Computed values

crystal  space group  case  theory  remark  Seebeck coefficient at 900 K and a carrier concentration of 1e+18 cm⁻³ [μV/K]  Seebeck coefficient at 900 K and a carrier concentration of 1e+19 cm⁻³ [μV/K]  Seebeck coefficient at 900 K and a carrier concentration of 1e+20 cm⁻³ [μV/K]  Seebeck coefficient at 900 K and a carrier concentration of 1e+21 cm⁻³ [μV/K]
ordered Zr$_{0.5}$Ti$_{0.5}$O$_2$  P1  electron transport  HSE06+SOC  The electrons are so heavy that they may hop rather than move in bands, which the calculation assumes  -802  -604  -405  -207